Crystal  Symmetry  Theory  Result
FeNi3  #166  GGA-PBEsol  cell volume (hexagonal axes) 126.9 Å³; number of atoms in the cell 12
HgIn2O4  Fd-3m  r2SCAN+rVV10  volume of the unit cell 790.7 Å³; number of atoms in the cell 56
Al7Ni2Y3  #166  r²SCAN  unit cell volume (hexagonal axes, Z = 3) 645.8 Å³
WNbS4  #8  rev-vdW-DF2  cell volume V (12 atoms) 220.7 Å³